Simulation summary

## cesium thallium bromide Cs<sub>2</sub>TlBr<sub>3</sub> (Immm, no. 71)
r2SCAN results
remark: doubtful
conduction-band effective mass: 0.70 m_0

## Sc<sub>2</sub>ZnO<sub>4</sub> spinel, native O interstitial
r2SCAN with HSE06 band edges results
remark: further charges may be stable
zero-phonon line for hole capture in charge state -2: 2.91 eV
relaxation energy for hole capture in charge state -2: 1.08 eV
mean phonon energy ħω for hole capture at q = -2: 58 meV
lower limit on the Huang–Rhys factor for hole capture by a center of charge -2: 18.5
classical activation barrier to radiationless hole capture at a centre of charge -2: 0.78 eV
peak photon energy emitted if hole capture by the -2 charge state is radiative: 1.83 eV